Ba₃Ti₃O₆(BO₃)₂ in P6̄2m, No. 189 (carriers: electrons) was studied in hybrid DFT (HSE06), where its minimum vertical separation between the two lowest conduction bands near the CBM (HSE06, up to 5 eV) equals 0.45 eV.